Simulation summary

compound, symmetry, theory, result
WFe₁₄Ge, Cmmm, r2SCAN, modulus of the W atomic spin moment with SO coupling 0.53 Bohr magnetons; total spin moment (SOC included) 34.94 μB per formula unit
AgTi₄(PO₄)₆, P-1, r2SCAN, P–O nearest-neighbor distance 1.51 angstrom; Ti–O nearest-neighbor distance 1.86 angstrom; Ag–O nearest-neighbor distance 2.26 angstrom
Rb₂AgPdF₆, Fm-3m, r2SCAN, per-atom electron population of the occupied F(2p) states 5.7; occupied F 2p band center relative to the Fermi level -4.52 eV
SrCu₁₁, I4₁/amd, r2SCAN, CIE L* 83; a* value 2; yellowness (b*) 6; colour coordinate C* (CIELAB) 6